With r2SCAN+rVV10, we obtain for CsBiZn2Cl8 (space group R-3, no. 148) a cell volume (hexagonal axes) of 986.8 Å³, a number of formula units Z of 3 and a volume per atom of 27.41 Å³.
Calculations on NdLuO2Se (space group Pnnm, no. 58) with r²SCAN yield a cell volume (20 atoms) of 359.4 Å³.
Calculations on HfNbSe2Te2 (space group P-3m1) with r2SCAN+rVV10 yield a cell volume of 157.2 Å³ and a number of formula units Z of 1.
Calculations on Au2CuZn (space group P4/mmm, no. 123) with r²SCAN yield a cell volume of 60.12 Å³ and a number of atoms in the cell of 4.
With r²SCAN, we obtain for Ba3ScInN4 (space group C2/c, no. 15) a cell volume of 3452 Å³ and a number of formula units Z of 16.
With TM, we obtain for ordered Mg0.5Cd0.5Se (space group I-42d, no. 122) a cell volume (16 atoms) of 433.9 Å³ and a volume per atom of 27.12 Å³.
Calculations on Ba2RhZn (space group P63/mmc, no. 194) with vdW-DF-cx yield a cell volume of 274.8 Å³ and a number of atoms in the cell of 8.
With MS-PBEl, we obtain for LiVOsSn (space group F-43m, no. 216) a cell volume of 235.4 Å³ and a number of atoms in the cell of 16.
With PBEsol, we obtain for LaSc2In2Ga (space group I4/mmm, no. 139) a cell volume of 550.3 Å³ and a number of formula units Z of 4.
With MACE-MPA-0 (machine-learned potential), we obtain for WMoSi4 (space group I41/amd, no. 141) a cell volume of 324.8 Å³ and a number of formula units Z of 4.
With BLYP, we obtain for CeSi (space group Pnma, no. 62) a cell volume (Z = 4) of 199.8 Å³ and a volume per atom of 24.98 Å³.
With r²SCAN, we obtain for Cu4GeO4 (space group Pcca) a cell volume of 400.0 Å³ and a number of atoms in the cell of 36.